DFT results

crystal	symmetry	system	theory	remark	result
Mg6Sn2Si	Immm	-	DFT (r2SCAN)	-	average phonon frequency ⟨ω⟩ 186 1/cm; Debye temperature from the first moment of the phonon density of states 357 K; width of the widest forbidden frequency range between phonon bands 0 1/cm; phonon zero-point energy EZP 34.6 meV/atom; cv at 298 K 0.507 kJ/(kg K)
Cu2SnP2	No. 164	-	DFT (PBEsol)	-	volume per atom 16.4 Å3/atom
Cr4Ir3Rh	No. 139	-	MS-PBEl	doubtful: the cell and its end members may not have kept one structure	enthalpy of mixing ΔH_mix from the P4/mmm end members CrRh and CrIr -4.124 meV/atom
B4P2AsSb	No. 25	under an applied pressure of 15 GPa	DFT (PBEsol)	-	lowest optical phonon frequency at Γ (imaginary shown as negative) 132.5 1/cm; Tr(κL)/3 at 300 K 252.3 W/m·K; average lattice thermal conductivity of the isotopically pure crystal at 300 K 305.6 W/m·K